Calculated properties

formula & space group & case & theory & remark & result \\
\hline
Ag4 Ba1 Ge2 & Cmmm & - & r²SCAN & - & C11 114 GPa; C12 59.4 GPa; C13 27.6 GPa; C22 96.3 GPa; C23 56.7 GPa; C33 113 GPa \\
F2 N2 Y3 & R$\bar{3}$m & - & r²SCAN+D4 & - & minimum ħω_p over polarizations 0.72 eV; ω$_p$,mid/ω$_p$,max (principal values) 1; solar absorption efficiency of a flat surface 53 % \\
Br6 Ca1 Cs1 In1 & P312 & - & r²SCAN+rVV10 & - & effective hole mass parallel to the ab plane 8.4 m_0; effective mass of holes in the c direction 27 m_0 \\
Ir2 Pt1 Rh1 & P4mm & - & r²SCAN & - & average QTAIM charge of Rh 0.12 e; average QTAIM charge of Ir 0.03 e; average QTAIM charge of Pt -0.19 e \\
PrLuO$_3$ perovskite & - & absolute temperature 300 K & r²SCAN & - & a-axis lattice thermal conductivity 2.7 W/m-K; lattice contribution to the b-axis thermal conductivity 2.6 W/m-K; κ$_L$,c 2.4 W/m-K \\
F8 Gd1 Na1 Pd2 & I422 & - & r²SCAN & the magnetic order is undecided & net spin moment 0.6 μB per atom \\
MgTl2Se4 & R-3m & - & DFT-LDA & - & cell volume per atom 28 Å³/atom \\
Pm-3m CoAl(111) on Fm-3m Au(111) & - & - & r²SCAN+rVV10 & - & W$_{sep}$ 3.19 J/m2; shortest distance across the interface 2.50 Å; contact potential difference V$_{CPD}$ -0.74 eV \\